First-principles data

Hf<sub>4</sub>GaN<sub>2</sub> (space group Cmcm, orthorhombic) was studied in Meep, on r²SCAN, where its wire-grid extinction ratio at 365 nm equals 27.6 dB and its wire-grid transmittance at 365 nm equals 65 %. Within Meep, on r²SCAN, TbMn<sub>2</sub>Ge<sub>2</sub> (space group I4/mmm, tetragonal) is found to have a wire-grid extinction ratio at 365 nm of 33.6 dB and a wire-grid transmittance at 365 nm of 64 %.